Q: What does MS1 give for Sr₂BaCd (P4mm, no. 99)?
A: The cell volume V is 190.4 Å³, the number of formula units Z is 1 and the volume per atom is 47.61 Å³.

Q: What does HSEsol give for berthierite (FeSb2S4) (Pnma)?
A: The unit cell volume is 603.1 Å³, the number of formula units Z is 4 and the volume per atom is 21.54 Å³.